HSE06 predicts that a germanium substitutional on silicon in N$_{18.18}$O$_{45.45}$Si$_{36.36}$ glass (averaged over sites) (remark: this method failed its lab check in oxides; a learned potential made the glass; HSE06 spreads holes too much in silica) has an effective correlation energy U for charge state -1 of -0.60 eV.

HSE06 with spin–orbit coupling gives electrons in half-Heusler TiNiSn [F-43m] a 600 K Seebeck coefficient when doped to 1e+18 carriers per cubic centimeter of -415 uV/K, a 600 K Seebeck coefficient when doped to 1e+19 carriers per cubic centimeter of -434 uV/K, a 600 K Seebeck coefficient when doped to 1e+20 carriers per cubic centimeter of -246 uV/K and a 600 K Seebeck coefficient when doped to 1e+21 carriers per cubic centimeter of -89 uV/K.

HSE06 with spin–orbit coupling predicts that the In$_{x}$Al$_{1-x}$P (x = 0.8125)/In$_{0.9375}$Al$_{0.0625}$As$_{0.75}$P$_{0.25}$ interface on a (001) InP substrate has an electron barrier from In$_{0.8125}$Al$_{0.1875}$P into In$_{0.9375}$Al$_{0.0625}$As$_{0.75}$P$_{0.25}$ of -0.512 eV, a hole barrier from In$_{0.8125}$Al$_{0.1875}$P into In$_{0.9375}$Al$_{0.0625}$As$_{0.75}$P$_{0.25}$ of -0.457 eV, a calculated energy gap of In$_{0.8125}$Al$_{0.1875}$P of 1.676 eV and a calculated energy gap of In$_{0.9375}$Al$_{0.0625}$As$_{0.75}$P$_{0.25}$ of 0.706 eV.

r2SCAN+rVV10 gives AlH4 [P-31m] an average net Bader charge per Al atom of 2.40 e and an average net Bader charge per H atom of -0.60 e.